DFT results

hcp iron(0001), top layer Fe, then Fe | DFT-r2SCAN | local moment on the iron atoms nearest the surface: 2.99 μB
FeB-type manganese monoboride(210), top layer B, then Mn | DFT-r2SCAN | local moment on the manganese atoms nearest the surface: 2.97 μB
triclinic silver platinum fluoride (AgPtF$_{6}$) in P$\bar{1}$, (10$\bar{1}$) facet, top layer a half-occupied layer of F, then F | DFT-r2SCAN | local moment on the silver atoms nearest the surface: 0.40 μB